Compound; Space group; Method; Mean interband contribution to Im ε between 800 and 2500 nm; Average C_abs/V of a small sphere in water (λ = 700–1350 nm) [μm² per μm³]; Average C_abs/V of a small sphere in water (λ = 400–700 nm) [μm² per μm³]
ScNi5; P6/mmm; DFT (r2SCAN); 48.8; 4.1; 15.3
Ta2Zr4C5; C2/m, monoclinic; DFT (r2SCAN); 25.3; 6.2; 15.8
perovskite RhCaO3; Pnma, orthorhombic; DFT (r2SCAN); 6.0; 4.8; 19.8
Pd7Te; Fm-3m, cubic; DFT (r2SCAN); 55.0; 3.3; 15.7